| formula | space group | method | remark | energy of the lowest plasmon for the best-conducting or the mean polarisation [eV] |
|---|---|---|---|---|
| Tm₆Ni₂Ga | Immm | r²SCAN, for the best-conducting or the mean polarisation | above a zero of ε1 at 0.88 eV that is too damped to count | 13.97 |
| Ba4SrO4 | I4/m | r²SCAN, for the best-conducting or the mean polarisation | - | 1.01 |
| bcc elemental antimony | - | r²SCAN+rVV10, for the best-conducting or the mean polarisation | - | 16.00 |
| sillenite-type Bi₁₂AlO₂₀ | - | r²SCAN, for the best-conducting or the mean polarisation | - | 0.57 |
| Ca₄Ti₂Ta₃N₉ | P3̄m1 | r²SCAN, for the best-conducting or the mean polarisation | above a zero of ε1 at 1.78 eV that is too damped to count | 14.18 |
| Na₄NbO₄ | P2/c | r²SCAN, for the best-conducting or the mean polarisation | - | 1.81 |